Calculated properties

La₂CuFeO₆ (space group P2₁/c) by r2SCAN+U → largest atomic moment 3.86 μB, magnetisation 0.00 T, lead of parallel spins over the best other order -139 meV per magnetic atom
rutile iron difluoride (space group P4₂/mnm) by spin-polarised G0W0@HSE06 (with PBE+U's spin-orbit coupling added) → splitting of the conduction edge between the spins by G0W0 from HSE06 with spin-orbit coupling 0.00 eV, band gap by G0W0 from HSE06 with spin-orbit coupling 5.45 eV, margin from the conduction edge up to the lowest empty d level by G0W0 from HSE06 with spin-orbit coupling 1.73 eV